DFT results

Task: estimate the r2SCAN+rVV10 result for Cs2Sn2S5 (space group R3).
Answer: volume of the conventional unit cell (hexagonal axes, 54 atoms) 1927 Å³

Task: estimate the DFT-PBE result for tetragonal zirconia.
Answer: volume of the conventional unit cell (Z = 2) 69.54 Å³

Task: estimate the DFT-PBEsol result for Li4SrBi2 (space group R-3m).
Answer: volume of the conventional unit cell (hexagonal axes) 500.6 Å³, number of formula units Z 3 and volume per atom 23.84 Å³

Task: estimate the DFT-r2SCAN result for Rh4Zn3Al (space group P4/mmm).
Answer: volume of the conventional unit cell (Z = 1) 106.0 Å³ and volume per atom 13.25 Å³

Q: What does DFT-r2SCAN give for Sr3GaO2 (space group Pmmn)?
A: The volume of the conventional unit cell (Z = 12) is 1541 Å³.

Q: What does r2SCAN+rVV10 give for boron nitride (space group Fmm2)?
A: The volume of the conventional unit cell is 70.81 Å³ and the number of atoms in the cell is 8.

Q: What does HSE06+D3 give for GeCl3 (space group R-3)?
A: The volume of the conventional unit cell (hexagonal axes) is 790.7 Å³ and the number of formula units Z is 6.

Q: What does DFT-PBEsol give for CdWF6 (space group R-3)?
A: The volume of the conventional unit cell (hexagonal axes) is 547.0 Å³ and the number of atoms in the cell is 24.

Q: What does DFT-PBEsol give for HYSe2 (space group R3m)?
A: The volume of the conventional unit cell (hexagonal axes) is 282.0 Å³ and the number of formula units Z is 3.

Q: What does DFT-r2SCAN give for Mg4SnW2O12 (magnesium tin tungsten oxide) (space group R-3)?
A: The volume of the conventional unit cell (hexagonal axes, Z = 3) is 604.8 Å³.

Q: What does DFT-r2SCAN give for Rb2NaHgF6 (rubidium sodium mercury fluoride) (space group I4/mmm)?
A: The volume of the conventional unit cell (20 atoms) is 338.2 Å³ and the volume per atom is 16.91 Å³.

Q: What does r2SCAN+rVV10 give for intermetallic LaRuZn2 (space group Cmcm)?
A: The volume of the conventional unit cell (16 atoms) is 309.1 Å³ and the volume per atom is 19.32 Å³.

Task: estimate the PET-OMAD-S (machine-learned potential) result for Mo2SiGe (space group Amm2).
Answer: volume of the conventional unit cell 116.0 Å³ and number of formula units Z 2

Task: estimate the DFT-r2SCAN result for ZnGeF4 (space group P-1).
Answer: volume of the conventional unit cell (Z = 2) 168.0 Å³

Task: estimate the DFT-PBEsol result for In4Ga3N3As4 (space group R3m).
Answer: volume of the conventional unit cell (hexagonal axes) 844.4 Å³ and number of formula units Z 3

Task: estimate the DFT-PBEsol result for AgHg2GaS4 (silver mercury gallium sulfide) (space group Pmn21).
Answer: volume of the conventional unit cell 370.4 Å³ and number of formula units Z 2

Q: What does DFT-HSE06 give for Pt2AsTe (space group P-6m2)?
A: The volume of the conventional unit cell is 78.65 Å³ and the number of formula units Z is 1.

Q: What does r2SCAN+U give for PuTiF6 (plutonium titanium fluoride) (space group P-1)?
A: The volume of the conventional unit cell is 128.6 Å³ and the number of formula units Z is 1.

Q: What does DFT-HSE06 give for MgCdZn2S3Se (space group Cm)?
A: The volume of the conventional unit cell (16 atoms) is 364.0 Å³ and the volume per atom is 22.75 Å³.

Q: What does DFT-PBEsol give for intermetallic SrMg2Zn2In2 (space group R-3m)?
A: The volume of the conventional unit cell (hexagonal axes, Z = 3) is 495.3 Å³.

Task: estimate the TPSS result for intermetallic CoCu2 (space group Fm-3m).
Answer: volume of the conventional unit cell (Z = 4) 166.0 Å³

Task: estimate the DFT-r2SCAN result for intermetallic La5In4Al (space group P4/mmm).
Answer: volume of the conventional unit cell 303.2 Å³ and number of formula units Z 1

Q: What does PET-OMat-S (machine-learned potential) give for Y2AlGa3N6 (yttrium aluminum gallium nitride) (space group P1)?
A: The volume of the conventional unit cell is 159.6 Å³ and the number of atoms in the cell is 12.

Q: What does DFT-PBEsol give for Ca2SrTi2O7 (calcium strontium titanium oxide) (space group I4/mmm)?
A: The volume of the conventional unit cell is 289.8 Å³ and the number of formula units Z is 2.

Q: What does PET-OMAD-S+D3(BJ) (machine-learned potential) give for Li2AgAuZrS4 (space group I222)?
A: The volume of the conventional unit cell is 352.8 Å³ and the number of formula units Z is 2.

Q: What does r2SCAN-L give for Sr2CoAuC (strontium cobalt gold carbide) (space group P4/mmm)?
A: The volume of the conventional unit cell is 109.0 Å³ and the number of formula units Z is 1.

Q: What does DFT-PBEsol give for intermetallic MnCo2Al5 (space group I4/mmm)?
A: The volume of the conventional unit cell (16 atoms) is 203.5 Å³ and the volume per atom is 12.72 Å³.

Task: estimate the DFT-r2SCAN result for B2 YRh (space group Pm-3m).
Answer: volume of the conventional unit cell 39.90 Å³ and number of atoms in the cell 2

Task: estimate the r2SCAN+rVV10 result for In2Ga4AlSb7 (indium gallium aluminum antimonide) (space group Imm2).
Answer: volume of the conventional unit cell 847.2 Å³ and number of atoms in the cell 28

Q: What does CHGNet 0.3.0 (machine-learned potential) give for EuCoO3 (space group Pnma)?
A: The volume of the conventional unit cell (Z = 4) is 229.0 Å³.

Q: What does r2SCAN+D3(BJ) give for KSrHgP (potassium strontium mercury phosphide) (space group F-43m)?
A: The volume of the conventional unit cell is 443.3 Å³ and the number of formula units Z is 4.

Q: What does DFT-r2SCAN give for LiNbTe2 (lithium niobium telluride) (space group P21/m)?
A: The volume of the conventional unit cell (8 atoms) is 184.2 Å³.